- ScAuGe (scandium gold germanide) [No. 186], Sc 2p core level, reference: scandium, in space group 194: r2SCAN binding energy relative to the Fermi level 399.50 eV, core-level ΔE$_{b}$ 1.20 eV, core-level binding energy shift due to initial-state effects 1.31 eV, final-state part of the XPS binding energy shift -0.11 eV